Calculated properties

[r²SCAN+U+rVV10 and HSE06] FeTa2F12 in No. 2: maximum polar LO phonon wavenumber = 741 1/cm